* HfCuIn (No. 63): DFT-r2SCAN resistivity × MFP, worst axis 28.6 ×10⁻¹⁶ Ω m²
* MnSiO3 (R-3), -0.8% biaxial strain in the (0001) plane: OFR2 net spin moment 0.00 μB/atom
* Cu3ZnGe (No. 166): DFT-r2SCAN resistivity × MFP, worst axis 19.9 ×10⁻¹⁶ Ω m²
* MgSi2C2 (No. 166), (0001) face: DFT-r2SCAN (remark: may be polar) surface energy 2.29 J/m^2
* CaSe2O5 (Pbca), interstitial O: DD-RSH-CAM trap level E_t − E_v (1+/2+) 0.38 eV, trap depth E_c − E_t (1+/2+) 6.20 eV, trap level E_t − E_v (0/1+) 2.13 eV, trap depth E_c − E_t (0/1+) 4.46 eV, trap level E_t − E_v (1-/0) 2.57 eV, trap depth E_c − E_t (1-/0) 4.01 eV
* NaBaAgSnS4 (No. 82), 2 GPa: DFT-r2SCAN static dielectric constant ε_0 10.6
* IrCu5Zn6 (No. 65): DFT-r2SCAN Im ε_inter at ħω = 3 eV 11, Im ε_inter at ħω = 5 eV 7.7
* Cs2CuMnI6 (No. 139): r²SCAN+U+rVV10 average atomic basin volume of cesium from Bader analysis 39.1 Å3, average atomic basin volume of copper from Bader analysis 14.0 Å3, average atomic basin volume of manganese from Bader analysis 13.6 Å3, average atomic basin volume of iodine from Bader analysis 45.2 Å3
* Pb2CdPtO6 (Cmmm): DFT-HSE06 theoretical band-gap energy 0.00 eV
* YAgNpS4 (No. 74): r²SCAN+rVV10 conduction-band density-of-states effective mass 5.4 mₑ, CB effective density of states at room temperature 3.2e+20 per cm³, separation between the lowest conduction band and the next one of the same spin 0.09 eV, hole effective mass 3.5 mₑ, valence band DOS mass 4.8 mₑ, effective valence band density of states (300 K) 2.6e+20 per cm³
* Sm3Pd2Ge3 (No. 63), (010) face: RPBE ΔE_H (RPBE) -0.05 eV
* LiSrGdTe3 (No. 63): r²SCAN+rVV10 formation energy relative to the convex hull 23 meV atom⁻¹, cohesive energy (E_coh) 4.22 eV per atom, volumetric mass density 5.69 g/cc, formation energy with SOC -1.651 eV per atom